Simulation summary

1. B1 CeSb: PBEsol+SOC (remark: other calculations of this phase find no net moment) magnetic moment 0.70 μB per formula unit
2. Ti₆Al₂CO (P4/mbm, tetragonal): r²SCAN magnetic moment 0.00 μB per formula unit
3. FeCo₃Ni₃ (R3m, rhombohedral): BEEF-vdW magnetic moment 9.33 μB per formula unit
4. FeCo₂B₄ (Immm, orthorhombic): HSE06 (remark: another spin order may be lower) magnetic moment 3.84 μB per formula unit
5. HfICl2 (Pmmn): r²SCAN+rVV10 magnetic moment 0.00 μB per formula unit
6. SrPd₂Zn₉ (I4₁/amd, tetragonal): r²SCAN magnetic moment 0.00 μB per formula unit
7. InTiO₃ (P1̄, triclinic): r²SCAN+U (remark: the magnetic order is undecided) magnetic moment 0.00 μB per formula unit
8. Fe5Ga2Pb (I4/mmm): TASK (remark: another spin order may be lower) magnetic moment 12.91 μB per formula unit
9. ZrV₂Al₅ (I4/mmm, tetragonal): r²SCAN magnetic moment 0.00 μB per formula unit
10. Ba₃Cu₄As₄ (C2/m, monoclinic): r²SCAN magnetic moment 0.00 μB per formula unit
11. Ge₅Te₃Br₄ (Imm2, orthorhombic): optB86b-vdW magnetic moment 0.00 μB per formula unit
12. GaAlP2 (P-4m2): HSE06 magnetic moment 0.00 μB per formula unit
13. Cu2CoI4 (P-42m): r²SCAN+U+rVV10 magnetic moment 0.00 μB per formula unit
14. ThCu4Al8 (I4/mmm): r²SCAN+rVV10 magnetic moment 0.00 μB per formula unit
15. Na4La3CeS8 (R-3m): r²SCAN+rVV10 magnetic moment 1.00 μB per formula unit
16. Lu₂Mo₂C₃ (C2/m, monoclinic): r²SCAN magnetic moment 0.00 μB per formula unit